Computed values

## Ac4B4Br5 in C2/m, no. 12
r2SCAN+rVV10 results
colour CIELAB (L*): 56
colour CIELAB (a*): -4
colour CIELAB (b*): -2
colour CIELAB (C*): 4

## AcVAsO6 in P312, no. 149
HSE06 results
calculated least direct gap: 3.14 eV
calculated band gap with spin-orbit coupling: 3.07 eV

## amorphous Te0.53Ge0.27Si0.2
r2SCAN+rVV10 results
remark: a learned potential made the glass
harmonic heat capacity (500 K): 0.262 J/(g K)
harmonic heat capacity (600 K): 0.264 J/(g K)

## In2SnTe3 in Immm, no. 71
r2SCAN results
density: 6.53 g/cm³
energy above competing phases: 71 meV/atom
cohesive energy: 2.81 eV/atom
states at Fermi level: 0.47 per eV per atom

## FeF3 in C2/m, no. 12
HSE06 results
calculated band gap: 5.13 eV

## NiRh4Pt4 in I4/mmm, no. 139
r2SCAN results
remark: metallic, and in good metals electrons carry most of the heat
bulk over shear modulus: 2.21
longitudinal sound speed: 4.98 km/s
transverse sound speed: 2.65 km/s
mean sound speed: 2.96 km/s
Debye temperature: 363 K
minimum lattice thermal conductivity: 0.97 W/(m K)

## Rh3Sn4 in R-3m
optB88-vdW results
energy of formation: -0.25 eV/atom

## Hf2P2Se in P-3m1, no. 164
HSEsol results
calculated band gap: 0.54 eV

## LiCu3S2 in Ibam, no. 72
r2SCAN+SOC results
valence spin splitting: 0.00 meV
valence spin splitting coefficient α: 0.00 eV Å
conduction spin splitting: 0.00 meV
conduction spin splitting coefficient α: 0.00 eV Å

## BiSn2Cl7 in C2/c
r2SCAN+rVV10 results
calculated band gap: 3.10 eV

## Ba4Ti11O26 in P1, no. 1
r2SCAN results
remark: signs depend on the cell's orientation
second-harmonic coefficient (d13): -0.44 pm/V
second-harmonic coefficient (d23): -0.43 pm/V
second-harmonic coefficient (d12): -0.27 pm/V
second-harmonic coefficient (d14): 0.05 pm/V

## Ta5VRh2 in P-4m2, no. 115
r2SCAN results
resistivity times mean free path along worst axis: 17.9 ×10⁻¹⁶ Ω m²

## MnMo6Te6 in C2/m, no. 12
r2SCAN+rVV10 results
states at Fermi level with spin-orbit coupling: 0.12 per eV per atom

## SrGd2O4 in Pnma, no. 62
r2SCAN results
vibrational free energy (50 K): 48 meV/atom
vibrational free energy (100 K): 46 meV/atom
vibrational free energy (200 K): 33 meV/atom
vibrational free energy (298 K): 11 meV/atom
vibrational free energy (600 K): -97 meV/atom
vibrational free energy (1000 K): -297 meV/atom

## LiBiGe2O6 in C2/c, no. 15
HSE06 results
calculated least direct gap: 4.26 eV
calculated band gap with spin-orbit coupling: 3.72 eV
calculated least direct gap with spin-orbit coupling: 3.88 eV

## GdBiO4 in C2/c, no. 15
r2SCAN and PBEsol results
static permittivity: 19.6